compound & space group & method & remark & result \\
\hline
Mg$_{2}$P$_{2}$Rh$_{5}$Zn & P4/mbm, #127 & r2SCAN meta-GGA & - & bandwidth of hyperbolic dispersion 0.00 eV; average interband ε₂ between 800 and 2500 nm 36 \\
F$_{6}$HfNa$_{2}$ & P-31m, #162 & DFT (PBEsol) & doubtful & theoretical VBM–CBM gap 7.39 eV \\
film of CrVO4-type InVO$_{4}$(011) on hexagonal ZnO(11-20) & - & r2SCAN+rVV10 with HSE06 band edges & - & E$_{v}$(InVO$_{4}$) - E$_{v}$(ZnO) -0.955 eV; E$_{c}$(InVO$_{4}$) - E$_{c}$(ZnO) 1.17 eV \\
Au2Al2Sn & P63/mmc & r2SCAN meta-GGA & - & single-crystal elastic constant C11 141 GPa; single-crystal elastic constant C12 103 GPa; single-crystal elastic constant C13 63.8 GPa; single-crystal elastic constant C33 192 GPa; single-crystal elastic constant C44 52.7 GPa \\
CRhY & P4$_{2}$/mmc, #131 & HSE12s & - & V/N 16.4 Å^3/atom \\
Hg$_{4}$Se$_{2}$Te$_{3}$Zn & R3m, #160 & r2SCAN meta-GGA & - & lattice parameter a 4.470 Å; c-axis lattice parameter 55.03 Å; ρ 7.369 g/cm3; mean nearest-neighbour distance 2.717 Å \\
Cu$_{2}$Ni$_{5}$Zn$_{2}$ & C2/m, #12 & r2SCAN meta-GGA & - & heat of formation -0.07 eV atom⁻¹ \\
LuN$_{2}$Sc$_{2}$ & P-3m1, #164 & r2SCAN+D4 & - & compression modulus 128 GPa \\